{"formula": "Cd5Hg3S7Se", "sg": "R3m", "xc": "PET-MAD-S 1.6 (machine-learned potential)", "conventional cell volume (hexagonal axes) [Å³]": 1251, "number of atoms in the cell": 48}
{"formula": "gadolinium gallium garnet (Gd3Ga5O12)", "sg": "#230", "xc": "r²SCAN", "cell volume V (Z = 8) [Å³]": 1896, "volume per atom [Å³]": 11.85}
{"formula": "barium ditelluride (BaTe2)", "sg": "#140", "xc": "r2SCAN+rVV10", "cell volume [Å³]": 463.2, "number of atoms in the cell": 12}
{"formula": "titanium molybdenum tin germanide Ti3Mo3SnGe", "sg": "#146", "xc": "r2SCAN+SOC", "volume of the unit cell (hexagonal axes) [Å³]": 386.9, "number of atoms in the cell": 24}
{"formula": "intermetallic NiPt7Al4", "sg": "#6", "xc": "r²SCAN", "unit cell volume (Z = 1) [Å³]": 170.6, "volume per atom [Å³]": 14.21}
{"formula": "cobalt hydride Co8H3", "sg": "#55", "xc": "r²SCAN", "unit-cell volume (Z = 2) [Å³]": 181.7}
{"formula": "CsCl-type HfPt", "xc": "GGA-PBE", "volume of the unit cell [Å³]": 36.83, "number of atoms in the cell": 2}
{"formula": "lanthanum ruthenium silicide LaRuSi", "sg": "#129", "xc": "r²SCAN", "unit-cell volume (Z = 2) [Å³]": 129.7}